Simulation summary

ZrTiSe4S2 (Pm) by vdW-DF-cx => total spin moment 0.00 μB per formula unit
NbBiBa2O6 (No. 148) by HSE06 => total spin moment 0.00 μB per formula unit
alpha-MnMoO4 (C2/m) by rev-vdW-DF2 (remark: in its own antiferromagnetic order) => total spin moment 0.00 μB per formula unit
Co5Mn6Ge (No. 65) by optPBE-vdW => total spin moment 24.58 μB per formula unit
VZrN2 (No. 123) by HSEsol (remark: another spin order may be lower) => total spin moment 2.01 μB per formula unit
CrGa2Sr3O8 (No. 4) by PBE+U => total spin moment 0.00 μB per formula unit
Cu4NaS3 (No. 63) by PBE => total spin moment 0.00 μB per formula unit
Co3Sn2S2 (R-3m) by BEEF-vdW => total spin moment 1.00 μB per formula unit
RhCo5Mo2 (No. 38) by rev-vdW-DF2 (remark: other calculations of this phase find no net moment) => total spin moment 1.62 μB per formula unit
ZnNa2Ge3 (No. 8) by r2SCAN+rVV10 => total spin moment 0.00 μB per formula unit
Li3Sn3S8 (R-3m) by r2SCAN+rVV10 => total spin moment 1.00 μB per formula unit
RbLuO2 (R-3m) by HSE06 => total spin moment 0.00 μB per formula unit
ZrCdF6 (No. 148) by r2SCAN+U => total spin moment 0.00 μB per formula unit
Fe2HfLa (No. 156) by r2SCAN => total spin moment 3.87 μB per formula unit
pyrochlore Y2Ge2O7 by r2SCAN+rVV10 => total spin moment 0.00 μB per formula unit
Au4KCs5 (No. 87) by PBE => total spin moment 0.00 μB per formula unit